* WRu (#221): MACE-MPA-0 (machine-learned potential) conventional cell volume 30.07 Å³, number of atoms in the cell 2
* Ag$_4$Mn$_2$O$_5$ (#70): PBE+U conventional cell volume 1196 Å³, number of atoms in the cell 88, volume per atom 13.59 Å³
* Au$_2$InSn$_4$ (#166): r2SCAN+SOC conventional cell volume (hexagonal axes) 536.3 Å³, number of formula units Z 3
* Hf$_3$ZrO$_8$ (#111): r²SCAN conventional cell volume 133.7 Å³, number of formula units Z 1, volume per atom 11.15 Å³
* BaV$_4$O$_6$ (#123): r²SCAN conventional cell volume (Z = 1) 120.3 Å³
* Hf4RhCu (P4/mmm): r²SCAN conventional cell volume (Z = 1) 111.9 Å³
* FeCoB$_2$ (#11): GGA-PBE conventional cell volume 62.82 Å³, number of formula units Z 2
* Sc2InAl2N5 (R-3m): MACE-MPA-0 (machine-learned potential) conventional cell volume (hexagonal axes) 319.4 Å³, number of formula units Z 3
* B$_2$NP (#187): PBE+D3(BJ) conventional cell volume 52.36 Å³, number of atoms in the cell 4, volume per atom 13.09 Å³
* Ir$_2$Ga$_5$ (#15): r²SCAN conventional cell volume 453.6 Å³, number of atoms in the cell 28
* Cr$_3$Rh$_2$O$_{12}$ (#60): r2SCAN+U conventional cell volume (68 atoms) 818.7 Å³
* CaCu$_4$Si$_3$ (#123): r²SCAN conventional cell volume (8 atoms) 120.8 Å³, volume per atom 15.10 Å³